Calculated properties

With OFR2, we obtain for Na [Im-3m] (remark: from a calculation that gave no moduli) an elastic constant C44 of 6.6 GPa and an elastic constant C66 of 6.6 GPa. Experimentally, it has a C44 of 4.2 GPa (cubic, single crystal, 298 K, adiabatic).

Calculations on SrAg6Si2 [P4/mmm] (on the lattice of CaAg6Si2) with PET-OMAD-S (machine-learned potential) yield an elastic constant C44 of 56.38 GPa, a Poisson's ratio (Hill average) of 0.342, a longitudinal speed of sound in a polycrystal of 4.300 km/s, a transverse speed of sound in a polycrystal of 2.106 km/s and an elastic Debye temperature of 270.2 K.

With PET-OMAD-S (machine-learned potential), we obtain for Al₃As₃B₅P₅ [P3m1] an elastic constant C44 of 50.77 GPa, a Poisson's ratio (Hill average) of 0.254, a Vickers hardness (empirical estimate) of 9.681 GPa, a longitudinal speed of sound in a polycrystal of 7.468 km/s, a transverse speed of sound in a polycrystal of 4.287 km/s and an elastic Debye temperature of 570.9 K.

Calculations on YNi2Al [P4/mmm] with PET-OMat-S (machine-learned potential) yield an elastic constant C44 of 39.38 GPa, a Poisson's ratio (Hill average) of 0.355, a longitudinal speed of sound in a polycrystal of 4.785 km/s, a transverse speed of sound in a polycrystal of 2.269 km/s and an elastic Debye temperature of 304.5 K.

Calculations on O₆SnSr₄ [R3̄c] with MACE-MPA-0 (machine-learned potential) yield an elastic constant C44 of 45.61 GPa, a Poisson's ratio (Hill average) of 0.278, a longitudinal speed of sound in a polycrystal of 5.321 km/s, a transverse speed of sound in a polycrystal of 2.950 km/s and an elastic Debye temperature of 388.2 K.

Calculations on BaSn2N2 [R-3m] with SevenNet-l3i5+D3(BJ) (machine-learned potential) yield an elastic constant C44 of 6.22 GPa and a Poisson's ratio (Hill average) of 0.385.

Calculations on AgGaHg₂S₄ [I4̄2m] with DFT (PBEsol) yield an elastic constant C44 of 25.16 GPa, a highest zone-centre vibration of the computed cell of 327.2 cm⁻¹, a Poisson's ratio (Hill average) of 0.372, a longitudinal speed of sound in a polycrystal of 3.764 km/s, a transverse speed of sound in a polycrystal of 1.697 km/s and an elastic Debye temperature of 200.1 K.

With GFN1-xTB (tight binding), we obtain for Al₂As₄BGa [R3m] an elastic constant C44 of 26.71 GPa, a Poisson's ratio (Hill average) of 0.337, a Vickers hardness (empirical estimate) of 4.398 GPa, a longitudinal speed of sound in a polycrystal of 5.137 km/s, a transverse speed of sound in a polycrystal of 2.548 km/s and an elastic Debye temperature of 313.2 K.

With MACE-MPA-0 (machine-learned potential), we obtain for V4AuAlGe2 [P-6m2] an elastic constant C44 of 39.07 GPa, a Poisson's ratio (Hill average) of 0.400, a longitudinal speed of sound in a polycrystal of 4.907 km/s, a transverse speed of sound in a polycrystal of 2.003 km/s and an elastic Debye temperature of 273.4 K.

With DFT (r2SCAN), we obtain for Co₄Fe₄Mn [I4/mmm] (remark: doubtful: it relaxed to a cell whose proportions differ from the given one's by over 8%) an elastic constant C44 of 43.57 GPa and a largest spin moment on one atom of 3.470 μB.

With HISS, we obtain for PtZn₃ [P4/mmm] an elastic constant C44 of 52.16 GPa.

With MACE-MPA-0 (machine-learned potential), we obtain for C₂CrN₂Ti₃ [P6̄m2] an elastic constant C44 of 66.67 GPa, a Poisson's ratio (Hill average) of 0.323, a longitudinal speed of sound in a polycrystal of 9.003 km/s, a transverse speed of sound in a polycrystal of 4.601 km/s and an elastic Debye temperature of 715.8 K.

Calculations on C₃Cd₂Zr₅ [R3̄m] with PET-MAD-S 1.6 (machine-learned potential) yield an elastic constant C44 of 18.57 GPa, a Poisson's ratio (Hill average) of 0.326, a longitudinal speed of sound in a polycrystal of 5.002 km/s, a transverse speed of sound in a polycrystal of 2.542 km/s and an elastic Debye temperature of 327.9 K.

Calculations on BiOSe [I4/mmm] with DFT (LDA) yield an elastic constant C44 of 4.14 GPa and a Poisson's ratio (Hill average) of 0.393.

Calculations on AgO₄SbZn [I4̄] with SevenNet-0 (machine-learned potential) yield an elastic constant C44 of 17.88 GPa, a Poisson's ratio (Hill average) of 0.356, a longitudinal speed of sound in a polycrystal of 3.479 km/s, a transverse speed of sound in a polycrystal of 1.644 km/s and an elastic Debye temperature of 213.7 K.

With DFT (PBEsol), we obtain for Co₈MoTaW₂ [P3m1] an elastic constant C44 of 111.0 GPa, a Poisson's ratio (Hill average) of 0.296, a longitudinal speed of sound in a polycrystal of 6.120 km/s, a transverse speed of sound in a polycrystal of 3.291 km/s and an elastic Debye temperature of 481.3 K.

With PET-OMat-S (machine-learned potential), we obtain for Pd2AgSn2 [P3m1] an elastic constant C44 of 22.58 GPa, a Poisson's ratio (Hill average) of 0.377, a longitudinal speed of sound in a polycrystal of 3.768 km/s, a transverse speed of sound in a polycrystal of 1.673 km/s and an elastic Debye temperature of 206.6 K.

Calculations on In₃La₃Te₈Zr [R3̄m] (on the lattice of Y3In3ZrTe8) with PET-OMAD-S (machine-learned potential) yield an elastic constant C44 of 32.62 GPa, a Poisson's ratio (Hill average) of 0.249, a longitudinal speed of sound in a polycrystal of 2.921 km/s, a transverse speed of sound in a polycrystal of 1.690 km/s and an elastic Debye temperature of 174.7 K.

With MACE-MPA-0 (machine-learned potential), we obtain for K2SrGeCl6 [R3] an elastic constant C44 of 11.35 GPa, a Poisson's ratio (Hill average) of 0.322, a longitudinal speed of sound in a polycrystal of 3.834 km/s, a transverse speed of sound in a polycrystal of 1.965 km/s and an elastic Debye temperature of 206.7 K.

Calculations on Zn5Ag [P4/mmm] with MACE-MPA-0 (machine-learned potential) (remark: doubtful: the cell is unstable against strain in DFT) yield an elastic constant C44 of 11.12 GPa, a Poisson's ratio (Hill average) of 0.391, a longitudinal speed of sound in a polycrystal of 3.381 km/s, a transverse speed of sound in a polycrystal of 1.429 km/s and an elastic Debye temperature of 193.5 K.

Calculations on Al₃CoCu₈Ti₄ [P4/mmm] with EAM (force field) (remark: doubtful: it relaxed to a cell whose proportions differ from the given one's by over 8%) yield an elastic constant C44 of 63.80 GPa, a Poisson's ratio (Hill average) of 0.347, a longitudinal speed of sound in a polycrystal of 4.526 km/s, a transverse speed of sound in a polycrystal of 2.192 km/s and an elastic Debye temperature of 302.5 K.

With MACE-MPA-0 (machine-learned potential), we obtain for CdO₆SeZr [P312] an elastic constant C44 of 18.07 GPa, a Poisson's ratio (Hill average) of 0.348, a longitudinal speed of sound in a polycrystal of 5.032 km/s, a transverse speed of sound in a polycrystal of 2.431 km/s and an elastic Debye temperature of 346.4 K.

With DFT (PBEsol), we obtain for BiRuTa [F4̄3m] an elastic constant C44 of 52.37 GPa, a Poisson's ratio (Hill average) of 0.350, a longitudinal speed of sound in a polycrystal of 4.319 km/s, a transverse speed of sound in a polycrystal of 2.073 km/s and an elastic Debye temperature of 254.7 K.

Calculations on Al₆Si₅ [R3̄c] (on the lattice of Al6Ge5) with MACE-MPA-0 (machine-learned potential) yield an elastic constant C44 of 19.66 GPa, a Poisson's ratio (Hill average) of 0.322, a longitudinal speed of sound in a polycrystal of 6.245 km/s, a transverse speed of sound in a polycrystal of 3.202 km/s and an elastic Debye temperature of 388.9 K.

Calculations on Ba₂BiO₆Sc [R3̄] with hybrid DFT (HSE06) (remark: doubtful: the cell is unstable against strain in DFT) yield an elastic constant C44 of 89.16 GPa, a Poisson's ratio (Hill average) of 0.238, a longitudinal speed of sound in a polycrystal of 6.021 km/s, a transverse speed of sound in a polycrystal of 3.531 km/s and an elastic Debye temperature of 477.1 K.

With HISS, we obtain for MgSe₄Zn₃ [P4̄3m] an elastic constant C44 of 36.97 GPa, a Poisson's ratio (Hill average) of 0.312, a longitudinal speed of sound in a polycrystal of 4.576 km/s, a transverse speed of sound in a polycrystal of 2.391 km/s and an elastic Debye temperature of 277.9 K.

With PET-OMAD-S (machine-learned potential), we obtain for MgSiZn [P6̄2m] an elastic constant C44 of 26.23 GPa, a Poisson's ratio (Hill average) of 0.313, a longitudinal speed of sound in a polycrystal of 5.337 km/s, a transverse speed of sound in a polycrystal of 2.784 km/s and an elastic Debye temperature of 364.4 K.

With PET-OMAD-S (machine-learned potential), we obtain for AgAlZr [P6̄2m] an elastic constant C44 of 72.94 GPa, a Poisson's ratio (Hill average) of 0.307, a longitudinal speed of sound in a polycrystal of 5.230 km/s, a transverse speed of sound in a polycrystal of 2.758 km/s and an elastic Debye temperature of 348.4 K.

Calculations on Rb₃SbTe₃ [R3m] with MACE-MPA-0 (machine-learned potential) yield an elastic constant C44 of 5.27 GPa, a Poisson's ratio (Hill average) of 0.276, a longitudinal speed of sound in a polycrystal of 2.096 km/s, a transverse speed of sound in a polycrystal of 1.166 km/s and an elastic Debye temperature of 108.5 K.

With PET-OMat-S (machine-learned potential), we obtain for K2GaO2F [P-3m1] an elastic constant C44 of 41.54 GPa, a Poisson's ratio (Hill average) of 0.323, a longitudinal speed of sound in a polycrystal of 5.527 km/s, a transverse speed of sound in a polycrystal of 2.827 km/s and an elastic Debye temperature of 389.5 K.

Calculations on Ba₃GeO₄ [P4/mmm] with MACE-MPA-0 (machine-learned potential) yield an elastic constant C44 of 30.14 GPa, a Poisson's ratio (Hill average) of 0.270, a longitudinal speed of sound in a polycrystal of 4.305 km/s, a transverse speed of sound in a polycrystal of 2.418 km/s and an elastic Debye temperature of 294.9 K.

With SevenNet-0 (machine-learned potential), we obtain for Cu₃FeZr₄ [P4/mmm] (remark: doubtful: it relaxed to a cell whose proportions differ from the given one's by over 8%) an elastic constant C44 of 36.36 GPa, a Poisson's ratio (Hill average) of 0.410, a longitudinal speed of sound in a polycrystal of 4.607 km/s, a transverse speed of sound in a polycrystal of 1.802 km/s and an elastic Debye temperature of 236.0 K.